Computed values

With DFT-r2SCAN, we obtain for a (20-1)-oriented surface of Ta5Se8 (C2/m, monoclinic) (top layer Ta, then Se and, on the other side, top layer Se, then 2 Se) a mean surface energy of 0.76 J/m² and a mean tensile surface stress averaged over directions of -0.6 N/m.

Calculations on a (10-11)-oriented surface of Ba6Ga5N (R-3c, rhombohedral) (top layer Ga, then Ba, Ba (out of Ba2Ga) and Ba and, on the other side, top layer Ga, then Ba, BaGa (out of Ba2Ga) and Ba) with DFT-r2SCAN yield a mean surface energy of 0.65 J/m² and a mean tensile surface stress averaged over directions of 0.3 N/m.

Calculations on a (100)-oriented surface of GdB12 (Fm-3m, cubic) (top layer 4 B, then 4 B and, on the other side, top layer GdB4, then 4 B) with DFT-r2SCAN yield a mean surface energy of 2.74 J/m² and a mean tensile surface stress averaged over directions of 2.2 N/m.

With r2SCAN+rVV10, we obtain for a (110)-oriented surface of AgMg2InSe4 (Cm, monoclinic) (top layer Se, then Mg and, on the other side, top layer Ag, then Se) a mean surface energy of 0.58 J/m² and a mean tensile surface stress averaged over directions of 0.5 N/m.

With DFT-r2SCAN, we obtain for a (111)-oriented surface of B2 ScRu (top layer Ru, then Sc and, on the other side, top layer Sc, then Ru) a mean surface energy of 2.29 J/m² and a mean tensile surface stress averaged over directions of 1.7 N/m.

With DFT-r2SCAN, we obtain for a (001)-oriented surface of CoGa3 (P42/mnm, tetragonal) (top layer half a layer of Ga, then Ga and, on the other side, top layer half a layer of Ga, then CoGa) a mean surface energy of 1.18 J/m² and a mean tensile surface stress averaged over directions of 1.2 N/m.

With DFT-r2SCAN, we obtain for the (001) surface of La3Ni3Zn (Cmcm) (ending in La over Ni and, on the other side, ending in LaNi over La) a mean surface energy of 0.83 J/m² and a mean tensile surface stress averaged over directions of 1.1 N/m.

Calculations on a (100)-oriented surface of La4Bi2O9 (P1, triclinic) (top layer O, then O and Bi and, on the other side, top layer O, then O and La) with DFT-r2SCAN yield a mean surface energy of 0.76 J/m² and a mean tensile surface stress averaged over directions of -0.6 N/m.

With DFT-r2SCAN, we obtain for a (100)-oriented surface of Fe3Ir (Fm-3m, cubic) (top layer 2 Fe, then FeIr and, on the other side, top layer FeIr, then 2 Fe) a mean surface energy of 2.81 J/m² and a mean tensile surface stress averaged over directions of 2.6 N/m.

Calculations on a (111)-oriented surface of low-temperature GeS2 (Fdd2, orthorhombic) (top layer S, then Ge and S and, on the other side, top layer S, then S and 2 S) with r2SCAN+rVV10 yield a mean surface energy of 0.27 J/m², a filled surface states above valence top of 0.33 eV and a mean tensile surface stress averaged over directions of 0.2 N/m.

With DFT-r2SCAN, we obtain for a (001)-oriented surface of EuPd2Sb2 (P4/nmm, tetragonal) (top layer Pd, then 2 Sb and, on the other side, top layer Eu, then Sb) a mean surface energy of 0.92 J/m² and a mean tensile surface stress averaged over directions of -0.2 N/m.

Calculations on a (101)-oriented surface of BaPtAuSn2 (P4/nmm, tetragonal) (top layer 2 Ba, then AuSn and, on the other side, top layer AuSn, then PtSn) with DFT-r2SCAN yield a mean surface energy of 0.84 J/m² and a mean tensile surface stress averaged over directions of 1.1 N/m.

With DFT-r2SCAN, we obtain for the (100) surface of TiFeIrIn (F-43m) (ending in FeIr over TiIn and, on the other side, ending in TiIn over FeIr) a mean surface energy of 2.02 J/m² and a mean tensile surface stress averaged over directions of 2.8 N/m.

With DFT-r2SCAN, we obtain for a (010)-oriented surface of Tb2Rh3Sn5 (Cmc21, orthorhombic) (top layer Sn, then Rh and Sn and, on the other side, top layer Tb, then Sn) a mean surface energy of 1.04 J/m² and a mean tensile surface stress averaged over directions of 0.8 N/m.

With DFT-r2SCAN, we obtain for a (0001)-oriented surface of Y10Ge3Sb3 (P-62m, hexagonal) (top layer Y3Sb3, then 2 Y and, on the other side, top layer 2 Y, then Y3Ge3) a mean surface energy of 1.01 J/m² and a mean tensile surface stress averaged over directions of 0.8 N/m.

Calculations on a (10-10)-oriented surface of MnCo3 (P-6m2, hexagonal) (top layer MnCo, then 2 Co and, on the other side, top layer 2 Co, then MnCo) with DFT-r2SCAN yield a mean surface energy of 1.78 J/m² and a mean tensile surface stress averaged over directions of -1.5 N/m.

With DFT-r2SCAN, we obtain for a (33-1)-oriented surface of Hf2S3 (Cc, monoclinic) (top layer Hf0.5S (out of Hf2S3), then Hf1.75S2.5 (out of Hf2S3) and Hf2S3 and, on the other side, top layer Hf0.25S0.5 (out of Hf2S3), then Hf1.5S2 (out of Hf2S3) and Hf2S3) a mean surface energy of 1.08 J/m² and a mean tensile surface stress averaged over directions of 0.3 N/m.